Simulation summary

* VSb2 (space group C2/m): r2SCAN meta-GGA density of states at the Fermi energy 0.20 per eV per atom
* Sr2Pd4BiAs3 (space group P-4m2): r2SCAN meta-GGA density of states at the Fermi energy 0.45 per eV per atom